Simulation summary

Y3Ni2 (space group R-3) by r²SCAN => total spin moment 0.00 μB/formula unit
Ag₄As₄Ba₃ (space group Immm) by r²SCAN => total spin moment 0.00 μB per formula unit